Calculated properties

Nb3Mo5 in Imm2 | r2SCAN | volume: 16.4 Å³ per atom
AlGaTeS in #156, -0.8% biaxial strain in the (0001) plane | r2SCAN+D3(BJ) | lattice strain perpendicular to the (0001) planes: 0.570 %